r2SCAN+U with 4 eV on V predicts that V3Sr2O9 (Cc) (u: V 4) has an OER overpotential of 0.84 V, a ΔG_O* − ΔG_OH* of 1.52 eV and an OH adsorption free energy of 0.82 eV.